| formula | space group | theory | result | lab value |
|---|---|---|---|---|
| AsI2Sc2 | P-3m1 | r2SCAN+rVV10 | ΔE_hull 0.0 meV atom⁻¹; E_coh 4.41 eV/atom; Fermi-level density of states 0.34 per eV per atom; unenhanced Sommerfeld coefficient γ 4.00 mJ/(mol K²); calculated density 5.03 g cm⁻³; formation energy per atom including spin-orbit coupling -1.519 eV/atom | - |
| Mg2Pd2ScZn2 | C2/m | DFT (r2SCAN) | ΔE_hull 70 meV atom⁻¹; E_coh 3.17 eV/atom; Fermi-level density of states 0.39 per eV per atom; unenhanced Sommerfeld coefficient γ 6.51 mJ/(mol K²); calculated density 6.23 g cm⁻³ | - |
| Ba3ScSe8Y3 | R-3m | r2SCAN+rVV10 | ΔE_hull 47 meV atom⁻¹; E_coh 5.23 eV/atom; Fermi-level density of states 0.30 per eV per atom; unenhanced Sommerfeld coefficient γ 10.6 mJ/(mol K²); calculated density 5.06 g cm⁻³ | - |
| Ru2Sc2Y3 | C2/m | DFT (r2SCAN) | ΔE_hull 82 meV atom⁻¹; E_coh 5.02 eV/atom; Fermi-level density of states 0.76 per eV per atom; unenhanced Sommerfeld coefficient γ 12.53 mJ/(mol K²); calculated density 5.54 g cm⁻³ | - |
| Ca2O6SbSr | R-3 | DFT (r2SCAN) | ΔE_hull 140 meV atom⁻¹; E_coh 5.00 eV/atom; Fermi-level density of states 0.61 per eV per atom; unenhanced Sommerfeld coefficient γ 14.4 mJ/(mol K²); calculated density 4.34 g cm⁻³; formation energy per atom including spin-orbit coupling -2.440 eV/atom | - |
| CoIr9Mn2 | P4/mmm | DFT (r2SCAN) | ΔE_hull 30 meV atom⁻¹; E_coh 6.42 eV/atom; Fermi-level density of states 0.84 per eV per atom; unenhanced Sommerfeld coefficient γ 23.6 mJ/(mol K²); calculated density 19.05 g cm⁻³; formation energy per atom including spin-orbit coupling -0.155 eV/atom | - |
| YFe4Zn8 | I4/mmm | DFT (r2SCAN) | ΔE_hull 112 meV atom⁻¹; E_coh 2.75 eV/atom; Fermi-level density of states 0.59 per eV per atom; unenhanced Sommerfeld coefficient γ 17.9 mJ/(mol K²); calculated density 7.30 g cm⁻³ | - |
| AcLiSi | P63/mmc | DFT (r2SCAN) | ΔE_hull 0.0 meV atom⁻¹; E_coh 3.81 eV/atom; Fermi-level density of states 0.09 per eV per atom; unenhanced Sommerfeld coefficient γ 0.60 mJ/(mol K²); calculated density 5.63 g cm⁻³; formation energy per atom including spin-orbit coupling -0.557 eV/atom | - |
| Sc5GeBi4 | I4/m | r2SCAN+rVV10 | ΔE_hull 60 meV atom⁻¹; E_coh 4.35 eV/atom; Fermi-level density of states 0.22 per eV per atom; unenhanced Sommerfeld coefficient γ 5.3 mJ/(mol K²); calculated density 7.36 g cm⁻³; formation energy per atom including spin-orbit coupling -0.814 eV/atom | - |
| Ag3GaSr2 | Fmmm | DFT (r2SCAN) | ΔE_hull 60 meV atom⁻¹; E_coh 2.81 eV/atom; Fermi-level density of states 0.73 per eV per atom; unenhanced Sommerfeld coefficient γ 10.26 mJ/(mol K²); calculated density 5.94 g cm⁻³ | - |
| Ga4MgPd3Sr2 | P-4m2 | DFT (r2SCAN) | ΔE_hull 82 meV atom⁻¹; E_coh 3.52 eV/atom; Fermi-level density of states 0.57 per eV per atom; unenhanced Sommerfeld coefficient γ 13.5 mJ/(mol K²); calculated density 6.40 g cm⁻³ | - |
| L12 Au3Cu | - | DFT (r2SCAN) | ΔE_hull 13 meV atom⁻¹; E_coh 3.56 eV/atom; Fermi-level density of states 0.27 per eV per atom; unenhanced Sommerfeld coefficient γ 2.56 mJ/(mol K²); calculated density 16.85 g cm⁻³; formation energy per atom including spin-orbit coupling -0.033 eV/atom | Au3Cu (phase not stated): formation enthalpy = -16.1 kJ/mol (298 K) |
| ordered FeAs0.5P0.5 | Pmc21 | DFT (r2SCAN) | ΔE_hull 50 meV atom⁻¹; E_coh 4.13 eV/atom; Fermi-level density of states 0.09 per eV per atom; unenhanced Sommerfeld coefficient γ 0.42 mJ/(mol K²); calculated density 7.14 g cm⁻³ | - |
| ZrFe3Co3Ga6 | P-1 | DFT (r2SCAN) | ΔE_hull 36 meV atom⁻¹; E_coh 4.20 eV/atom; Fermi-level density of states 0.54 per eV per atom; unenhanced Sommerfeld coefficient γ 16.5 mJ/(mol K²); calculated density 8.01 g cm⁻³ | - |
| As6CoRh | C2/m | DFT (r2SCAN) | ΔE_hull 9 meV atom⁻¹; E_coh 3.80 eV/atom; Fermi-level density of states 0.005 per eV per atom; unenhanced Sommerfeld coefficient γ 0.088 mJ/(mol K²); calculated density 6.96 g cm⁻³ | - |
| In3SrZn | Cmcm | DFT (r2SCAN) | ΔE_hull 0.0 meV atom⁻¹; E_coh 2.51 eV/atom; Fermi-level density of states 0.27 per eV per atom; unenhanced Sommerfeld coefficient γ 3.15 mJ/(mol K²); calculated density 6.36 g cm⁻³ | - |